Computed values

According to r2SCAN, Si₆VWZr (Fmm2) has an EPC constant λ of 0.348 and an average distance an electron travels between collisions at room temperature of 8.331 nm.
According to r2SCAN, LiSi₂Th₂ (P4/mbm) has a bare Drude plasma energy of 2.86 eV, a minimum unscreened plasma energy over polarizations of 2.13 eV, a first (lowest) plasmon energy of 14.58 eV, a solar absorptivity of the opaque material of 46 %, a luminous transmittance of a 10 nm thick film of 19 % and a hyperbolic spectral bandwidth Δ(ħω) of 0.00 eV.
At the r2SCAN level, AlRu₃Zr₂ (P4/mmm) (remark: metallic, and in good metals electrons carry most of the heat) shows a B/G of 2.17, a longitudinal sound velocity of 6.04 km s⁻¹, a shear wave velocity of 3.23 km s⁻¹, an average elastic wave velocity vm of 3.61 km s⁻¹, a Debye temperature (ΘD) of 426 K and a lower limit of lattice thermal conductivity of 1.1 W/(m K).
At the r2SCAN level, CrVO4-type InO₄P shows an rms displacement of O along the a axis at 298 K of 0.087 Å, an rms vibrational amplitude of O in the b direction at 298 K of 0.088 Å and a root-mean-square displacement of oxygen along the c axis at 298 K of 0.084 Å.
At the r2SCAN level, O₆P₂SrTl₂ (C2/m) shows a volume per atom of 16.6 A^3/atom.
At the r2SCAN level, BeCuGaSe3 (Cc) shows a volume per atom of 20.2 A^3/atom.
According to HSE06, AgCoI4 (I-4) has a max abs(m) in Co atomic spheres of 2.54 μ_B.
At the r2SCAN level, Ni2Pd2Zn3 (R-3m) shows a ΔHf of -0.31 eV atom⁻¹.